First-principles data

HSE06 predicts that Au at the Ge position (4-fold site) in monoclinic CaGe2O5 (1 out of 8) (remark: doubtful: two programs disagree under PBEsol) has a ⟨dNN⟩ (dopant site, 4-fold coordination) of 1.962 Å. r2SCAN gives Cd at the Si position (site 2 of 4) in silicon(IV) oxide (SiO2) (P1) (1 out of 8) a ⟨dNN⟩ (dopant site, 4-fold coordination) of 2.161 Å and a ΔV/V (per-atom volumes) of -1.866 %. r²SCAN+D3(BJ) gives I at the Te position (site 1 of 4) in AuGaTe2 (P1) (1 out of 12) a ⟨dNN⟩ (dopant site, 4-fold coordination) of 3.126 Å and a ΔV/V (per-atom volumes) of -1.402 %. r2SCAN predicts that Ni at the Cu position in cupric chromite (CuCr2O4) (I41/amd) (1 out of 4) has a ⟨dNN⟩ (dopant site, 4-fold coordination) of 1.954 Å and a ΔV/V (per-atom volumes) of -0.195 %.